Computed values

TaW [Fd-3m]
functional: r²SCAN
electron–phonon coupling constant λ: 0.40
percentage of the electron-phonon coupling constant λ from the three lowest branches: 40 %
critical temperature for superconductivity: 0.27 K
Tc^aniso: 0.32 K
Tc (McMillan): 0.33 K
critical temperature Tc estimated with the Allen–Dynes equation: 0.33 K

monoclinic Zr2Mo2C3 [C2/m, no. 12]
functional: r²SCAN
electron–phonon coupling constant λ: 0.50
percentage of the electron-phonon coupling constant λ from the three lowest branches: 30 %
critical temperature for superconductivity: 1.9 K
Tc^aniso: 2.0 K
Tc (McMillan): 2.3 K
critical temperature Tc estimated with the Allen–Dynes equation: 2.4 K